Simulation summary

## ScCo2Al10 (space group Cmcm)
r²SCAN results
n(Sc 3d) per atom summed over filled states: 2.0
EF-referenced center of mass of the occupied Sc 3d partial DOS: -2.22 eV
n(Co 3d) per atom summed over filled states: 8.1
EF-referenced center of mass of the occupied Co 3d partial DOS: -2.27 eV
n(Al 3p) per atom summed over filled states: 2.2
EF-referenced center of mass of the occupied Al 3p partial DOS: -4.53 eV

## Ba8As5H (space group I-4)
r2SCAN+rVV10 results
electron effective mass in the ab plane: 1.6 m0
electron effective mass along c: 2.0 m0

## CoGeTe3 (space group R-3), (0001) surface plane, 3 Te termination above Ge, from the bulk band edges
r2SCAN+rVV10 results
CBM depth below vacuum: 4.62 eV

## Ta2Ru5P (space group Pbam)
r²SCAN results
mean Bader charge on tantalum atoms: 1.46 e
mean Bader charge on ruthenium atoms: -0.51 e
mean Bader charge on phosphorus atoms: -0.39 e

## delafossite CuCrO2 (11-20) on top of hexagonal BeO (10-10)
r2SCAN+rVV10 results
interfacial work of separation: 1.04 J/m2
smallest cross-interface atomic separation: 1.66 Å
interface dipole (ID): -0.0463 eV

## WTeO6 (space group P21/c)
r2SCAN+U results
heat of formation: -1.60 eV atom⁻¹

## tetragonal rutile vanadium dioxide, at 4.5 GPa
PBEsol results
density of states within about 0.2 eV of the Fermi energy: 0.499 states/eV per atom
spin polarization ratio near the Fermi energy: 76.13 %
maximum local spin moment: 0.841 Bohr magnetons

## As3Se2S (space group P-3m1)
vdW-DF-cx results
ρ_calc: 5.32 g/cm^3
energy above the convex hull of competing phases: 2 meV/atom
D(EF): 0.01 per eV per atom